Calculated properties

When BaSrSnZrO6 [F-43m] is calculated with DFT-PBEsol, the volume of the conventional unit cell is 563.2 Å³ and the number of formula units Z is 4.

We ran PET-OMat-S (machine-learned potential) on tetragonal Co3Ni2Si5 [P4/mmm] and found that its cell volume V is 109.3 Å³ and its number of formula units Z is 1.

We ran DFT-PBE on tetragonal CaPbZr2O6 [P4/mmm] and found that its volume of the unit cell (10 atoms) is 144.1 Å³.

When rhombohedral CsVF6 [R-3] is calculated with r²SCAN+rVV10, the cell volume V (hexagonal axes) is 385.7 Å³ and the number of formula units Z is 3.

When orthorhombic Li4Ba2SrBi4 [Immm] is calculated with r²SCAN+rVV10, the cell volume V is 635.1 Å³ and the number of atoms in the cell is 22.

When trigonal MnFeTe2 [P-3m1] is calculated with DFT-PBE, the volume of the conventional unit cell is 79.14 Å³ and the number of formula units Z is 1.

When triclinic C16H22N2 [P-1] is calculated with r²SCAN+rVV10, the cell volume V (80 atoms) is 639.2 Å³.

We ran DFT-PBEsol on trigonal BaOsPtO6 [P-31c] and found that its cell volume V (Z = 2) is 271.3 Å³.

When cubic Sr4O3 [P-43m] is calculated with DFT-PBEsol, the conventional cell volume is 179.6 Å³ and the number of formula units Z is 1.

We ran DFT-HSE06 on RbCdAsBr3Cl3 [P1] and found that its volume of the conventional unit cell is 308.5 Å³ and its number of formula units Z is 1.

We ran DFT-r2SCAN on rhombohedral Sc7O3N4 [R3m] and found that its unit cell volume (hexagonal axes, Z = 3) is 533.8 Å³.

We ran DFT-HSE06 on orthorhombic BiAuO3 [Pbcm] and found that its unit cell volume is 299.6 Å³ and its number of atoms in the cell is 20.

When orthorhombic BaCaZr2O6 [Imm2] is calculated with DFT-r2SCAN, the cell volume is 279.6 Å³ and the number of formula units Z is 2.

When rhombohedral Al(OH)3 [R3c] is calculated with r²SCAN+U+rVV10, the cell volume V (hexagonal axes) is 283.5 Å³ and the number of formula units Z is 6.

We ran r²SCAN-L on LaSc3N4 [P4/mmm] and found that its conventional cell volume (Z = 1) is 107.3 Å³.

When ZrGe2 [P6222] is calculated with r²SCAN+SOC, the unit-cell volume is 162.9 Å³, the number of formula units Z is 3 and the volume per atom is 18.10 Å³.

We ran DFT-r2SCAN on Pd6ZnSi [I4/mmm] and found that its cell volume is 228.0 Å³, its number of atoms in the cell is 16 and its volume per atom is 14.25 Å³.

We ran DFT-r2SCAN on cubic NdNi4In [F-43m] and found that its unit cell volume is 355.2 Å³ and its number of formula units Z is 4.

When wolframite-type MnMoO4 is calculated with r²SCAN+U, the volume of the unit cell is 137.3 Å³ and the number of atoms in the cell is 12.

We ran r²SCAN+rVV10 on orthorhombic CrMnAsF [Pmmn] and found that its unit cell volume (Z = 4) is 257.0 Å³.

When Rb2TaNbS6 [Imm2] is calculated with HISS+SOC (remark: doubtful: the cells may differ in a second way, such as a distortion that only some of them made, so their differences needn't come from the stated change), the cell volume V is 545.5 Å³, the number of formula units Z is 2 and the volume per atom is 27.28 Å³.

We ran SCAN on tetragonal SnSe2 [P42/mnm] and found that its unit cell volume is 166.9 Å³, its number of atoms in the cell is 6 and its volume per atom is 27.82 Å³.

When trigonal RaSr2Hg6As6 [P-31m] is calculated with DFT-PBEsol, the unit cell volume (Z = 1) is 396.9 Å³ and the volume per atom is 26.46 Å³.

When tetragonal Sr2BeN2 [I4/mmm] is calculated with DFT-r2SCAN, the unit-cell volume (10 atoms) is 172.8 Å³.